tetragonal HfSc$_{5}$Ru$_{4}$Ga$_{2}$ (space group I4/mmm) by OFR2 → unit cell volume 405.5 Å³, number of formula units Z 2
tetragonal K$_{4}$HgO$_{2}$F$_{2}$ (space group I4/mmm) by r²SCANh → unit cell volume (Z = 2) 360.5 Å³, volume per atom 20.03 Å³